Calculated properties

Ca2Ge (space group Pnma), (100) surface, ending in Ca over Ca and 2 Ge; r2SCAN meta-GGA; out-of-plane displacement of outer calcium atoms (positive away from the slab centre): -0.36 Å
Zr₆FeGa₂ (space group P6̄2m), (101̄0) facet, outermost layer Zr, subsurface Ga; r2SCAN meta-GGA; out-of-plane displacement of outer zirconium atoms (positive away from the slab centre): -0.25 Å
Sr₂₁In₈Pb₇ (space group Fm3̄m), (110) facet, outermost layer Sr, subsurface 2 Pb, 2 Sr and 4 Sr; r2SCAN meta-GGA; out-of-plane displacement of outer strontium atoms (positive away from the slab centre): -0.74 Å
YScSb (space group P4/nmm), (001) surface, ending in Y over Sb; r2SCAN meta-GGA; out-of-plane displacement of outer yttrium atoms (positive away from the slab centre): -0.15 Å
InNbO₄ (space group C2/m), (110) facet, outermost layer O, subsurface O and In; r2SCAN meta-GGA; out-of-plane displacement of outer oxygen atoms (positive away from the slab centre): -0.15 Å
Ca₂Zn₃Si (space group Fmmm), (111) facet, outermost layer ZnSi, subsurface 2 Ca; r2SCAN meta-GGA; out-of-plane displacement of outer silicon atoms (positive away from the slab centre): -0.14 Å; out-of-plane displacement of outer zinc atoms (positive away from the slab centre): -0.29 Å
CeY₃S₆ (space group P2₁/m), (100) facet, outermost layer Ce, subsurface S; r2SCAN meta-GGA; out-of-plane displacement of outer cerium atoms (positive away from the slab centre): -0.39 Å
Ca₂SnSe₃ (space group P3̄m1), (101̄1) facet, outermost layer a half-occupied layer of Sn, subsurface Se; r2SCAN+rVV10; out-of-plane displacement of outer tin atoms (positive away from the slab centre): -0.14 Å
Sc₃Sb₂Se (space group Immm), (010) facet, outermost layer Sc₃Sb₂Se, subsurface Sc₃Sb₂Se; r2SCAN meta-GGA; out-of-plane displacement of outer scandium atoms (positive away from the slab centre): -0.19 Å; out-of-plane displacement of outer antimony atoms (positive away from the slab centre): 0.18 Å; out-of-plane displacement of outer selenium atoms (positive away from the slab centre): -0.02 Å
TaIr (space group Pmma), (101) surface, ending in Ir over Ta; r2SCAN meta-GGA; out-of-plane displacement of outer iridium atoms (positive away from the slab centre): -0.18 Å
Rh₂TiAl (space group I4/mmm), (112) facet, outermost layer Rh₂TiAl, subsurface Rh₂TiAl; r2SCAN meta-GGA; out-of-plane displacement of outer rhodium atoms (positive away from the slab centre): -0.17 Å; out-of-plane displacement of outer titanium atoms (positive away from the slab centre): -0.05 Å; out-of-plane displacement of outer aluminum atoms (positive away from the slab centre): 0.08 Å
hcp Re (space group P63/mmc), (10-11) surface, ending in Re over Re; r2SCAN meta-GGA; out-of-plane displacement of outer rhenium atoms (positive away from the slab centre): -0.07 Å
Tm(NO₃)₃ (space group P2₁/c), (201) facet, outermost layer 2 O (out of 5 O), subsurface O (out of TmNO₂), NO (out of N₂O), N (out of N₂O), Tm (out of TmNO₂), 2 O (out of 5 O), O, 3 O (out of 5 O), NO₂ (out of TmNO₂), NO (out of N₂O), N (out of N₂O), TmNO (out of TmNO₂), 3 O (out of 5 O) and O; r2SCAN+rVV10; out-of-plane displacement of outer oxygen atoms (positive away from the slab centre): -0.06 Å
ScIr₃B₂ (space group P6/mmm), (0001) facet, outermost layer a half-occupied layer of ScB₂, subsurface 3 Ir; r2SCAN meta-GGA; out-of-plane displacement of outer scandium atoms (positive away from the slab centre): -0.07 Å; out-of-plane displacement of outer boron atoms (positive away from the slab centre): -0.08 Å
TbWC2 (space group Pnma), (001) surface, ending in C over W; r2SCAN meta-GGA; out-of-plane displacement of outer carbon atoms (positive away from the slab centre): -0.24 Å
Ba₄InIr₃O₁₂ (space group C2/m), (201̄) facet, outermost layer a half-occupied layer of In, subsurface Ba; r2SCAN meta-GGA; out-of-plane displacement of outer indium atoms (positive away from the slab centre): 0.14 Å